DFT results

formula & symmetry & functional & result \\
\hline
rock-salt praseodymium monoarsenide & - & HSE06+D3 & volume of the unit cell 214.2 Å³; number of atoms in the cell 8 \\
InGaAl4N6 & Cm & r2SCAN & volume of the unit cell (Z = 2) 272.3 Å³ \\